Computed values

We ran r2SCAN+rVV10 on HgBeTe2 (space group Pmc21) and found that its mean Bader charge (Hg) is 0.16 e, its mean Bader charge (Be) is 1.55 e and its mean Bader charge (Te) is -0.86 e.
We ran r2SCAN+rVV10 on La4P2SeBr (space group P2/m) and found that its states at the Fermi level is 0.43 per eV per atom.